Simulation summary

At the r²SCAN level, the In$_{3}$Ga$_{2}$As$_{2}$Sb$_{3}$ (11-20) surface [R3m] (4.4 Å thick film) shows a surface energy of 0.41 J/m².
At the r²SCAN level, BeZnSeTe [Pmm2] (under biaxial strain of -1% in the (010) plane) shows a theoretical band gap of 1.82 eV.
According to r²SCAN, the C–vacancy pair moving on the O sublattice in Y$_{2}$O$_{3}$ [Ia-3] (bixbyite, charge state -2) (remark: At the highest saddle the closed shell isn't the lowest electronic state) has a migration barrier (in all three dimensions) of 2.42 eV and a top of the highest hop in which the guest moves of 2.30 eV.
At the r2SCAN+rVV10 level, Ba4TeSe3 [Pmmm] shows a percent change of axes for 1 percent of volume (a) of 0.33, a percent change of axes for 1 percent of volume (b) of 0.34 and a percent change of axes for 1 percent of volume (c) of 0.33.
According to PBEsol+D3(BJ), zinc-blende GaN [F-43m] (under biaxial strain of -3% in the (110) plane) has an energy relative to the unstrained cell of 28.12 meV/atom and a mean in-plane stress, positive in tension of -12.60 GPa.
According to r²SCAN, TiSnGeO$_{6}$ [P-31c] has a rms displacement along one axis at 0 K (Ti) of 0.038 Å, a rms displacement along one axis at 0 K (Sn) of 0.030 Å, a rms displacement along one axis at 0 K (Ge) of 0.034 Å and a rms displacement along one axis at 0 K (O) of 0.051 Å.
At the r²SCAN level, Co$_{0.79}$Hf$_{0.15}$Mo$_{0.06}$ metallic glass (remark: a learned potential made the glass) shows a density of 10.4 g/cm³.
According to r²SCAN, Y$_{3}$PdO [Cmcm] has a free path beyond which half of the heat is carried at 300 K by the Boltzmann equation in r2SCAN of 12.9 nm, a share of the heat-carrying phonons' scattering that is by four-phonon collisions at 300 K by the Boltzmann equation in r2SCAN of 9.1 % and a rise in the lattice thermal conductivity in r2SCAN at 300 K with one isotope of each element of 0.35 %.
At the r2SCAN+rVV10 level, C$_{6}$H$_{16}$I$_{4}$N$_{2}$Pb [P2$_{1}$/c] shows an energy above hull of 134 meV/atom, a cohesive energy of 3.76 eV/atom, a density of 3.23 g/cm³ and a formation energy with spin-orbit coupling of -0.226 eV/atom.
According to r2SCAN + SOC, Rb$_{3}$CaCd$_{2}$F$_{9}$ [P-3m1] has a valence spin splitting of 0.00 meV, a valence spin splitting coefficient α of 0.00 eV Å, a conduction spin splitting of 0.00 meV and a conduction spin splitting coefficient α of 0.00 eV Å.
According to r2SCAN+rVV10, LaN(100) on GaP(100), lattice match 2 has a shortest distance across of 1.72 Å and an interface dipole of -3.88 eV.
According to HSE06, a randomly substituted solid solution of Ga$_{0.633}$P$_{0.367}$N [P6$_{3}$mc] (remark: The cell didn't keep the structure that is given, since its atoms moved up to 2.7 Å from their sites, so its values are those of a distorted form; Its mixing energy is beyond any such alloy's, so the calculation probably failed) has a theoretical band gap with spin-orbit coupling of 1.32 eV.
At the r²SCAN level, Ti$_{6}$MnTe$_{2}$ [P-62m] shows an electrons per atom (filled shells, Ti 3d) of 3.1, a band centre from the Fermi level (filled shells, Ti 3d) of -1.54 eV, an electrons per atom (filled shells, Mn 3d) of 5.8, a band centre from the Fermi level (filled shells, Mn 3d) of -2.31 eV, an electrons per atom (filled shells, Te 5s) of 1.6 and a band centre from the Fermi level (filled shells, Te 5s) of -13.33 eV.
At the r2SCAN+rVV10 level, BiSb3 [Pmm2] shows an electrons per atom (filled shells, Sb 5p) of 3.2 and a band centre from the Fermi level (filled shells, Sb 5p) of -3.12 eV.
According to r2SCAN+U shifted to the HSE06 gap, MgMn$_{2}$SnO$_{6}$ [R3] has a refractive index at 589 nm (across c) of 3.28 and a refractive index at 589 nm (along c) of 3.97.
At the r2SCAN+U level, CaFe5O7 [Cmcm] shows a net moment of 0.00 μB per atom.
According to r²SCAN, Ra$_{2}$PtThO$_{6}$ [Fm-3m] has a highest NQR line (O) of 1.81 MHz.
At the r2SCAN+rVV10 and r2SCAN level, BSeF [R3m] shows a mean longitudinal polar phonon of 80 meV.
According to LAK, Ni$_{3}$CdAl$_{2}$ [P4/mmm] has a density of states within about 0.2 eV of the Fermi level of 0.478 states/eV per atom.
According to the study of adsorption in HSE06+D4 (starting from r2SCAN+rVV10's structures), the stibnite Sb$_{2}$S$_{3}$ (100) surface [Pnma] (slab: large) has an adsorption energy of CO by HSE06+D4 of -0.01 eV.
According to r²SCAN, SrMgPt$_{2}$Sn [I-4m2] has an interband ε2 (0.5 eV) of 64, an interband ε2 (0.75 eV) of 34, an interband ε2 (1 eV) of 24, an interband ε2 (1.25 eV) of 22, an interband ε2 (1.5 eV) of 16 and an interband ε2 (2 eV) of 9.2.
According to r2SCAN+U, Cs$_{2}$Co$_{3}$FeF$_{12}$ [R-3m] has a nearest neighbours (Fe–F) of 1.93 Å, a nearest neighbours (Co–F) of 1.97 Å and a nearest neighbours (Cs–F) of 3.14 Å.
According to PBEsol, Ni3Ga2Al [Cmmm] has a net moment of 0.00 μB per atom.
At the r²SCAN level, Ca$_{6}$Zn$_{5}$Sn [Immm] shows a volume of 25.1 Å³ per atom.
At the r2SCAN+D3(BJ) level, RbAgO$_{2}$ [C2/c] shows a lowest optical phonon at the zone centre (negative if imaginary) of 67.74 cm⁻¹, a mean electronic relative permittivity of 3.690 and a long-wavelength refractive index (mean over directions) of 1.921.
At the PBEsol level, ZrTaSi [Imma] (remark: without LO-TO splitting) shows a top optical phonon of 428 cm⁻¹.
At the PBEsol level, Ti$_{5}$Cu [P4/mmm] shows a lowest optical phonon at the zone centre (negative if imaginary) of 99.45 cm⁻¹, a resistivity from phonons at 300 K (in the basal plane) of 63.38 μΩ cm, a resistivity from phonons at 300 K (along c) of 96.12 μΩ cm, an electron-phonon coupling constant λ of 0.839 and an electrons' mean free path at 300 K of 1.826 nm.
At the r²SCAN level, Ti$_{4}$GePN$_{2}$ [P-6m2] shows a field gradient Vzz (Ge) of -19.3 ×10²¹ V/m², a field gradient's asymmetry (Ge) of 0.00, a quadrupole coupling size (Ge) of 91.4 MHz, a highest NQR line (Ge) of 15.2 MHz, a field gradient Vzz (P) of -2.90 ×10²¹ V/m² and a field gradient's asymmetry (P) of 0.00.
At the r²SCAN level, AgAuAl [P-6m2] shows a theoretical band gap with spin-orbit coupling of 0.00 eV.
According to DD-RSH-CAM, a Ba self-interstitial in ordered Ba$_{0.5}$Ca$_{0.5}$O [Pnma] (remark: further charges may be stable) has a transition level above valence band (+1/0) of 5.01 eV and a transition level below conduction band (+1/0) of 0.65 eV.
According to r²SCAN, Cu$_{2}$MgSiTeSe$_{3}$ [Cm] (remark: signs depend on the cell's orientation) has an ions' part of the Pockels coefficient (r51) of -0.39 pm/V, an ions' part of the Pockels coefficient (r13) of 0.25 pm/V, an ions' part of the Pockels coefficient (r42) of 0.07 pm/V, an ions' part of the Pockels coefficient (r23) of -0.29 pm/V, an ions' part of the Pockels coefficient (r53) of -0.36 pm/V and an ions' part of the Pockels coefficient (r31) of -0.27 pm/V.
According to r2SCAN with hybrid band edges, an amorphous BLaO$_{3}$/GaN stack (remark: a learned potential made the glass) has a hole barrier of 1.21 eV.